Computed values

According to r2SCAN+U shifted to the HSE06 gap, Na₂UO₂(BO₃) in Cmcm has a refractive index n_a at 589 nm of 1.85, a refractive index n along [010] at λ = 589 nm of 1.73 and a refractive index n in the crystallographic c direction at λ = 589 nm of 1.73.
At the r2SCAN level, RaNi₂S₄ in P2₁/m shows a zz component of the Ra electric-field-gradient tensor in its principal axis system of 9.37 ×10²¹ V/m² and an EFG asymmetry parameter η at the Ra site of 0.48.
According to r2SCAN, AlIrF₆ in R-3 has an electronic part of the relative permittivity (ε_el) of 2.58, a lattice contribution to the permittivity ε_latt of 2.06, a refractive index of 1.61, a birefringence magnitude of 0.024, a reflectance in the transparent region below the gap of 0.054 and an α_e of 7.43 Å³ per formula unit.
According to r2SCAN, LaPuN₂ in R-3m has an average volume per atom of 16.6 A^3/atom.
At the r2SCAN level, Sr₂CoPdIn₄ in Amm2 shows a largest spin magnetic moment in an atom-centered sphere of 1.69 Bohr magnetons.
According to r2SCAN, CaSc₅Zn₆ in Immm has a CIELAB lightness L* of 75, a color coordinate a* of 2, a CIELAB b* of 1 and a C*_ab of 3.
At the HSE06 level, Ta₃W₃Ti₂ in Immm (at 8 GPa) shows an electronic density of states near the Fermi level (within about 0.2 eV) of 0.668 states/eV per atom.
At the r2SCAN level, Ti5Te in Cmmm shows a zz component of the Te electric-field-gradient tensor in its principal axis system of 7.76 ×10²¹ V/m² and an EFG asymmetry parameter η at the Te site of 0.32.